| compound | space group | method | result |
|---|---|---|---|
| tetragonal Ca₅Pd₄In | P4/mmm, No. 123 | r2SCAN | energy above the hull (EAH) 63 meV/atom; E_coh 3.55 eV per atom; DOS at the Fermi level 0.41 per eV per atom; Sommerfeld constant without mass enhancement 9.6 mJ/(mol K²); mass density 5.40 g/cm³ |
| monoclinic Sc₆ZnGa₃ | P2₁/m, No. 11 | r2SCAN | energy above the hull (EAH) 86 meV/atom; E_coh 3.90 eV per atom; DOS at the Fermi level 0.68 per eV per atom; Sommerfeld constant without mass enhancement 16.0 mJ/(mol K²); mass density 4.58 g/cm³ |
| orthorhombic YMg₁₄Si | Amm2, No. 38 | r2SCAN | energy above the hull (EAH) 110 meV/atom; E_coh 2.06 eV per atom; DOS at the Fermi level 0.39 per eV per atom; Sommerfeld constant without mass enhancement 14.9 mJ/(mol K²); mass density 2.11 g/cm³ |
| monoclinic Ti₂Ta₄Ge₃C₃ | C2/c, No. 15 | r2SCAN | energy above the hull (EAH) 0.0 meV/atom; E_coh 6.97 eV per atom; DOS at the Fermi level 0.51 per eV per atom; Sommerfeld constant without mass enhancement 14.5 mJ/(mol K²); mass density 10.75 g/cm³; ΔHf (incl. SOC) -0.664 eV per atom |
| orthorhombic SrMg₃Si₃ | Cmcm, No. 63 | r2SCAN | energy above the hull (EAH) 4 meV/atom; E_coh 3.31 eV per atom; DOS at the Fermi level 0.15 per eV per atom; Sommerfeld constant without mass enhancement 2.38 mJ/(mol K²); mass density 2.64 g/cm³ |
| monoclinic ordered MgCuSb₀.₅As₀.₅ | Pm, No. 6 | r2SCAN | energy above the hull (EAH) 65 meV/atom; E_coh 3.12 eV per atom; DOS at the Fermi level 0.07 per eV per atom; Sommerfeld constant without mass enhancement 0.48 mJ/(mol K²); mass density 5.62 g/cm³; ΔHf (incl. SOC) -0.349 eV per atom |
| tetragonal CaY₂Cu | P4/mmm, No. 123 | r2SCAN | energy above the hull (EAH) 81 meV/atom; E_coh 3.60 eV per atom; DOS at the Fermi level 0.87 per eV per atom; Sommerfeld constant without mass enhancement 8.20 mJ/(mol K²); mass density 4.01 g/cm³ |
| tetragonal Nb₄VMo₅ | P4/mmm, No. 123 | r2SCAN | energy above the hull (EAH) 20 meV/atom; E_coh 5.97 eV per atom; DOS at the Fermi level 0.58 per eV per atom; Sommerfeld constant without mass enhancement 13.8 mJ/(mol K²); mass density 9.25 g/cm³ |